Computed values

| Compound | Symmetry | Case | Method | Remark | Result |
|---|---|---|---|---|---|
| CaCu2Zn | P63/mmc | - | r²SCAN | - | N(EF) 0.41 per eV per atom |
| AgTeBr | P21/m | - | HSE | - | calculated min. direct gap 0.98 eV; calculated Eg (with SOC) 0.64 eV; calculated SOC-corrected minimum direct gap 0.84 eV |
| CoNi4 | R-3m | - | r²SCAN | - | mean coefficient of linear thermal expansion at 1000 K 12.6 ppm/°C; mean coefficient of linear thermal expansion at 1300 K 12.7 ppm/°C |
| rhombohedral CsGeBr3 | R3m | - | r²SCAN+rVV10 | - | calculated Eg (nonpolar reference) 0.55 eV |
| ZrPtCuIn | F-43m | - | r²SCAN | - | N(EF) 0.34 per eV per atom |
| niobium gallium carbide MAX phase | - | - | PET-OMAD-S (machine-learned potential) | - | volume per atom 14.2 Å³/atom |
| SrAgSi | P-6m2 | - | r²SCAN | - | EFG tensor eigenvalue Vzz for Si 0.08 ×10²¹ V/m²; EFG asymmetry parameter η at the Si site 0.00 |
| Fe5Co | P-1 | - | r²SCAN+SOC | - | MAE/V 0.086 MJ/m³; magneto-crystalline anisotropy energy E_MCA 0.0062 meV per magnetic atom; anisotropy field 0.086 T; dimensionless magnetic hardness (κ) 0.13; upper limit of the energy product 165 kJ/m³; magnetic polarization J (spin only) 2.51 T |
| CrRh4Pt4 | I4/mmm | - | r²SCAN | - | stiffness matrix element C11 432 GPa; stiffness matrix element C12 136 GPa; stiffness matrix element C13 186 GPa; stiffness matrix element C33 368 GPa; stiffness matrix element C44 155 GPa; stiffness matrix element C66 98.0 GPa |
| HfAsP | P4/nmm | - | r²SCAN | metallic, and in good metals electrons carry most of the heat | electronic thermal conductivity at room temperature from the Wiedemann–Franz law (PBEsol) 21 W m⁻¹ K⁻¹; Pugh's ratio B/G 2.29; P-wave velocity VP 4.75 km/s; shear sound velocity 2.49 km/s; mean sound speed 2.79 km/s; θ_Debye 320 K; minimum lattice thermal conductivity 0.81 W m⁻¹ K⁻¹ |
| Y2FeCo3 | P63/mmc | - | r²SCAN | - | formation energy per atom -0.07 eV per atom |
| La2PdAg | Amm2 | - | r²SCAN | - | interband imaginary permittivity ε″ at 0.5 eV 58; interband imaginary permittivity ε″ at 0.75 eV 39; interband imaginary permittivity ε″ at 1 eV 28; interband imaginary permittivity ε″ at 1.25 eV 22; interband imaginary permittivity ε″ at 1.5 eV 16; interband imaginary permittivity ε″ at 2 eV 12 |
| Pt3GaB | R32 | (01-12)-oriented surface | r²SCAN | - | surface formation energy 1.26 J/m^2 |
| BaLaFeTiO6 | F-43m | - | HSE | - | electronic dielectric constant 5.30; index of refraction (n) 2.30; Δn 0.000; below-bandgap Fresnel reflectance 0.155; electronic polarizability 17.5 Å³ per formula unit |
| MgAu6In | P-6m2 | - | r²SCAN+rVV10 | - | formation energy per atom -0.27 eV per atom |
| YMg2Ga9 | P4/mmm | - | r²SCAN | - | hyperbolic bandwidth 0.00 eV; average interband ε₂ between 800 and 2500 nm 81 |
| CaCd2SSe2 | Imm2 | - | TPSS | - | formation energy per atom -1.02 eV per atom |
| B-niobium pentoxide | - | - | r²SCAN | - | phonon cutoff frequency 973 1/cm; highest longitudinal-optic mode frequency at the Brillouin zone centre 973 1/cm; first moment of the normalized phonon density of states 384 1/cm; Debye characteristic temperature from the first moment of the phonon spectrum 737 K; largest phonon DOS gap 0 1/cm; zero-point energy 71.4 meV/atom |
| SrMgN | Cmcm | - | r²SCAN+rVV10 | - | daylight transmittance of a 10 nm film 80 %; hyperbolic bandwidth 0.85 eV; average interband ε₂ between 800 and 2500 nm 4.6 |
| C8H8Br2O6 | P21/c | - | r²SCAN+rVV10 | - | calculated VBM–CBM gap 2.92 eV |
| ScLiSe2 | R3m | - | r²SCAN | - | min. optical phonon freq. at Γ (imag. as negative) 100.1 1/cm; average high-frequency dielectric constant 6.173; long-wavelength index of refraction (isotropic average) 2.485; double refraction (ne − no) -0.497 |
| C10H8I3N2Sb | P-1 | - | r²SCAN+rVV10 | - | EFG tensor eigenvalue Vzz for Sb 20.2 ×10²¹ V/m²; EFG asymmetry parameter η at the Sb site 0.39; magnitude of the Sb quadrupole coupling constant 266 MHz; highest Sb NQR frequency 77.5 MHz |
| Ca2LuRuO6 | C2/m | - | r²SCAN | - | E above hull 26 meV/atom; E_coh 5.90 eV per atom; density 5.97 g/cm³ |
| YCuO3 | P63cm | - | r²SCAN | - | mean Bader basin volume V_Bader of Y 11.9 Å³; mean Bader basin volume V_Bader of Cu 9.8 Å³; mean Bader basin volume V_Bader of O 13.1 Å³ |